DFT results

Compound; Space group; Functional; Result
Ba2SrS3; P-3m1; r²SCAN and r²SCAN+rVV10; low-frequency dielectric constant 11.8
Ag6TaVSe8; P-4m2; r²SCAN+rVV10; "modulus of elasticity in shear 8.5 GPa; elastic modulus (E) 22.9 GPa; Poisson's ratio ν 0.34; calculated density 5.48 g/cm3; bulk modulus (K) 23.9 GPa; universal anisotropy 2.0"
Sc2RuAu; P4/mmm; r2SCAN meta-GGA; "imaginary part of the interband dielectric function at 0.5 eV 58; imaginary part of the interband dielectric function at 0.75 eV 36; imaginary part of the interband dielectric function at 1 eV 18; imaginary part of the interband dielectric function at 1.25 eV 16; imaginary part of the interband dielectric function at 1.5 eV 16; imaginary part of the interband dielectric function at 2 eV 9.9"
Sr2YSbO6; P21/c; r2SCAN meta-GGA; "rms displacement of Sr along the a axis at 298 K 0.084 angstrom; root-mean-square displacement of strontium atoms along b at 298 K 0.088 angstrom; root-mean-square displacement of strontium along the c axis at 298 K 0.085 angstrom; rms displacement of Y along the a axis at 298 K 0.061 angstrom; root-mean-square displacement of yttrium atoms along b at 298 K 0.061 angstrom; root-mean-square displacement of yttrium along the c axis at 298 K 0.061 angstrom"